Simulation summary

| formula | symmetry | system | method | remark | result |
|---|---|---|---|---|---|
| LaTlLi2O4 | I-42m, tetragonal | - | r2SCAN meta-GGA | - | splitting of the top two valence bands 0.06 eV |
| Ca2MgWO6 | P21/c | N on O's site, site 4e at 0.26 0.72 0.45 | HSE06 hybrid DFT | further charges may be stable | transition level ε(3+/2+) measured from the VBM 1.31 eV; transition level ε(3+/2+) measured down from the CBM 3.54 eV; transition level ε(2+/-) measured from the VBM 2.01 eV; transition level ε(2+/-) measured down from the CBM 2.84 eV |
| In7Ag2Sr3 | R-3m, rhombohedral | - | r2SCAN meta-GGA | - | DOS(E_F) 0.39 per eV per atom |
| MnAgO4 | P21/c, monoclinic | positive charge carriers (holes) | r2SCAN with spin–orbit coupling | The undoped crystal's own electrons and holes change the coefficient by 10 μV/K or more up to 10¹⁸ per cm³ at 600 K and up to 10²⁰ at 900 K, and the second set's often at heavier doping and lower temperature too. Those values hang on the gap, and on giving electrons and holes the same relaxation time. r2SCAN usually makes a gap too narrow. HSE06 gives these bands a gap of 1.41 eV | S (300 K, doping 1e+18 cm⁻³) 648 uV/K; S (300 K, doping 1e+19 cm⁻³) 450 uV/K; S (300 K, doping 1e+20 cm⁻³) 254 uV/K; S (300 K, doping 1e+21 cm⁻³) 79 uV/K |
| GaZnCsF6 | Imma, orthorhombic | - | r2SCAN shifted to the HSE06 gap | - | direct absorption onset at α = 1 μm⁻¹ 7.98 eV; calculated E_onset − E_g 1.48 eV; direct absorption onset at α = 10 μm⁻¹ 8.71 eV; α_direct at λ = 589 nm 0.00 per μm; theoretical maximum power conversion efficiency of a 0.5 μm thick solar cell from direct absorption 0.0 % |
| Sc4Ge2O (100) surface | I4/mmm, tetragonal | 10.3 Å thin film | vdW-DF3-opt1 | - | mean density of states in a window of roughly ±0.2 eV centred on E_F 1.000 states/eV per atom |
| Ga11RhSr | C2/m, monoclinic | - | r2SCAN meta-GGA | - | cell volume per atom 18.5 Å3/atom |
| KHoP4O12 | C2/c | at 300 K | r2SCAN meta-GGA | - | median MFP of heat-carrying phonons 6.4 nm; median phonon group velocity (heat-carrying modes) 2.3 km/s; median relaxation time of heat-carrying phonons 2.8 ps |
| KTe3O6F | R-3, rhombohedral | - | r2SCAN+rVV10 | - | modulus of rigidity 18 GPa; Young's modulus of elasticity 46 GPa |
| AgTi2 | I4/mmm, tetragonal | uniaxial [100] strain of +2% | r2SCAN meta-GGA | - | lowest zone-center optical phonon frequency (negative if imaginary) 131.9 cm-1 |
| Pt2Nb3V3 | Pmm2, orthorhombic | - | HSE06 hybrid DFT | - | cell volume per atom 15.4 Å3/atom |
| Au8Cu2Sc | C2/m, monoclinic | - | r2SCAN meta-GGA | - | DOS(E_F) 0.28 per eV per atom |